Calculated properties

the uranium gold antimonide UAuSb₂ (P4/nmm) was studied in r2SCAN meta-GGA, where its ρ × λ (worst axis) equals 68.5 ×10⁻¹⁶ Ω m² and its transport spin polarisation equals -65 %. the scandium palladium aluminum silicide Sc₃Pd₂Al₃Si (P-62m) was studied in r2SCAN meta-GGA, where its ρ × λ (worst axis) equals 31.6 ×10⁻¹⁶ Ω m². Within r2SCAN meta-GGA, PtZnAsO₆ (P-31c) is found to have a ρ × λ (worst axis) of 49.0 ×10⁻¹⁶ Ω m² and a transport spin polarisation of -99 %. the Ca-Mg-Rh compound CaMg₃Rh₂ (P6/mmm) was studied in r2SCAN meta-GGA, where its ρ × λ (worst axis) equals 27.6 ×10⁻¹⁶ Ω m².